DFT results

Formula, Space group, Functional, Result
BaIn₂F₈, C2/m, r²SCAN, cell volume V (22 atoms) 284.0 Å³
Ca₂Co₂N₃, C2/m, PET-OMat-S (machine-learned potential), volume of the unit cell (Z = 2) 177.8 Å³
ZrNi2In5, I4/mmm, AM05, unit cell volume 292.3 Å³; number of atoms in the cell 16
HfTi₂GaB, P4/mmm, r²SCAN+SOC, conventional cell volume 81.27 Å³; number of atoms in the cell 5; volume per atom 16.25 Å³
rock-salt SrS, -, GGA-PBEsol, conventional cell volume 213.5 Å³; number of atoms in the cell 8
WIr, Cmmm, r²SCAN+SOC, cell volume V (8 atoms) 120.4 Å³; volume per atom 15.05 Å³
L12 NbRh₃, -, optPBE-vdW, unit cell volume (4 atoms) 59.36 Å³
CdPb₃S₃Se, R3m, r²SCAN, cell volume V (hexagonal axes) 614.5 Å³; number of formula units Z 3
Nb6RhC4, Cmcm, r²SCAN, conventional cell volume 572.0 Å³; number of atoms in the cell 44; volume per atom 13.00 Å³
AuTlCl₄, C2/m, r²SCAN+rVV10, volume of the unit cell (12 atoms) 342.3 Å³
KNa₂Cl₇, I4/mmm, r²SCAN+rVV10, unit cell volume 605.4 Å³; number of formula units Z 2; volume per atom 30.27 Å³
GaN, Cmc21, GGA-PBEsol, cell volume V (8 atoms) 90.87 Å³
CaMnSn, P4/nmm, r²SCAN, unit cell volume 150.8 Å³; number of atoms in the cell 6
Hf2Os3Sb2, R3m, rev-vdW-DF2, cell volume (hexagonal axes) 388.7 Å³; number of atoms in the cell 21
BaBi3, Pm-3m, r²SCAN, conventional cell volume (Z = 1) 136.3 Å³; volume per atom 34.08 Å³
Ba4Ni21Ga11, Pmm2, r²SCAN, cell volume V (36 atoms) 574.2 Å³
BaAgO2, P4/mmm, HSE, conventional cell volume 66.88 Å³; number of formula units Z 1
GeBiSbS₄, R3m, DFT-LDA, unit cell volume (hexagonal axes) 466.0 Å³; number of atoms in the cell 21; volume per atom 22.19 Å³
CS₂, Cmce, r²SCAN+D3(BJ), volume of the conventional unit cell (12 atoms) 308.9 Å³
HSbS2, C2/m, SCAN+rVV10, cell volume (Z = 4) 337.3 Å³; volume per atom 21.08 Å³
rock-salt SnTe, -, MACE-MPA-0 (machine-learned potential), unit cell volume (8 atoms) 261.8 Å³
MnRh₃Sb₄, Aem2, r²SCAN+rVV10, unit cell volume (Z = 4) 614.7 Å³
Pt8Au, Immm, EAM (force field), cell volume (18 atoms) 274.9 Å³; volume per atom 15.27 Å³
Hg₃Cd₅S₅Se₃, P3m1, Stillinger-Weber (force field), cell volume 416.2 Å³; number of atoms in the cell 16
VCu5, Cmmm, r²SCAN, unit-cell volume (Z = 2) 146.1 Å³
In₂AlP₃, P-3m1, DFT-LDA, conventional cell volume (Z = 1) 110.6 Å³
C49 TiSi2, Cmcm, r²SCAN, conventional cell volume 170.2 Å³; number of formula units Z 4
Li₅S₂Cl, R3m, r²SCAN, "unit cell volume (hexagonal axes, Z = 3) 403.0 Å³"
CsIOF4, Pnma, r²SCAN, unit cell volume (28 atoms) 575.1 Å³
CdZnS₂, P-4m2, r²SCAN, conventional cell volume 89.38 Å³; number of formula units Z 1; volume per atom 22.35 Å³
W₂Ir₃Zn, P-6m2, r²SCAN, volume of the unit cell 87.78 Å³; number of atoms in the cell 6
TiVH₄, R-3m, r²SCAN, "cell volume V (hexagonal axes, 18 atoms) 122.6 Å³; volume per atom 6.810 Å³"